Simulation summary

Sr$_3$Ta$_4$O$_{12}$ [No. 204] by DFT-r2SCAN => energy above the hull (EAH) 26 meV/atom, E$_{coh}$ per atom 6.98 eV/atom, density of states at the Fermi level 0.18 per eV per atom, band value of the electronic specific heat coefficient 8.2 mJ/(mol K²), density 7.68 g/cm3, formation energy with SOC -3.223 eV/atom
BaAg2SnGe [I4mm] by DFT-r2SCAN => energy above the hull (EAH) 18 meV/atom, E$_{coh}$ per atom 3.37 eV/atom, density of states at the Fermi level 0.35 per eV per atom, band value of the electronic specific heat coefficient 4.10 mJ/(mol K²), density 7.24 g/cm3, formation energy with SOC -0.388 eV/atom
HfNiP [Pnma] by DFT-r2SCAN => energy above the hull (EAH) 47 meV/atom, E$_{coh}$ per atom 5.91 eV/atom, density of states at the Fermi level 0.44 per eV per atom, band value of the electronic specific heat coefficient 3.12 mJ/(mol K²), density 10.84 g/cm3, formation energy with SOC -1.112 eV/atom
La$_3$IrSi$_3$ [No. 12] by DFT-r2SCAN => energy above the hull (EAH) 49 meV/atom, E$_{coh}$ per atom 5.59 eV/atom, density of states at the Fermi level 0.60 per eV per atom, band value of the electronic specific heat coefficient 9.87 mJ/(mol K²), density 6.90 g/cm3, formation energy with SOC -0.885 eV/atom
YbLu$_2$Po$_4$ [No. 10] by r²SCAN+rVV10 => energy above the hull (EAH) 9 meV/atom, E$_{coh}$ per atom 4.31 eV/atom, density of states at the Fermi level 0.18 per eV per atom, band value of the electronic specific heat coefficient 2.94 mJ/(mol K²), density 9.34 g/cm3, formation energy with SOC -1.152 eV/atom
Fe$_3$Co$_5$ [No. 123] by DFT-r2SCAN => energy above the hull (EAH) 17 meV/atom, E$_{coh}$ per atom 4.85 eV/atom, density of states at the Fermi level 0.76 per eV per atom, band value of the electronic specific heat coefficient 14.32 mJ/(mol K²), density 8.49 g/cm3
CsScCl3 [P63/mmc] by r²SCAN+rVV10 => energy above the hull (EAH) 4 meV/atom, E$_{coh}$ per atom 4.16 eV/atom, density of states at the Fermi level 0.34 per eV per atom, band value of the electronic specific heat coefficient 4.00 mJ/(mol K²), density 3.40 g/cm3
CrMnAl [No. 156] by DFT-r2SCAN => energy above the hull (EAH) 27 meV/atom, E$_{coh}$ per atom 3.63 eV/atom, density of states at the Fermi level 0.17 per eV per atom, band value of the electronic specific heat coefficient 1.23 mJ/(mol K²), density 5.25 g/cm3
Sc$_{12}$Ir$_3$Br$_{16}$ [No. 2] by r²SCAN+rVV10 => energy above the hull (EAH) 0.0 meV/atom, E$_{coh}$ per atom 4.77 eV/atom, density of states at the Fermi level 0.28 per eV per atom, band value of the electronic specific heat coefficient 20.5 mJ/(mol K²), density 4.64 g/cm3, formation energy with SOC -1.636 eV/atom
Mg4PtSi2 [R-3m] by DFT-r2SCAN => energy above the hull (EAH) 106 meV/atom, E$_{coh}$ per atom 3.48 eV/atom, density of states at the Fermi level 0.38 per eV per atom, band value of the electronic specific heat coefficient 6.23 mJ/(mol K²), density 4.10 g/cm3, formation energy with SOC -0.351 eV/atom
MgZr$_5$In$_6$ [No. 12] by DFT-r2SCAN => energy above the hull (EAH) 25 meV/atom, E$_{coh}$ per atom 4.10 eV/atom, density of states at the Fermi level 0.50 per eV per atom, band value of the electronic specific heat coefficient 14.0 mJ/(mol K²), density 7.41 g/cm3
La$_3$Ir$_2$Si$_3$ [No. 63] by DFT-r2SCAN => energy above the hull (EAH) 92 meV/atom, E$_{coh}$ per atom 5.94 eV/atom, density of states at the Fermi level 0.66 per eV per atom, band value of the electronic specific heat coefficient 12.48 mJ/(mol K²), density 8.20 g/cm3, formation energy with SOC -0.937 eV/atom